Computed values

Crystal & Space group & Method & Unit cell volume [Å³] & Number of formula units Z & Volume per atom [Å³] \\
\hline
Ti2TaAu & Ama2 & BEEF-vdW & 274.5 & 4 & 17.15 \\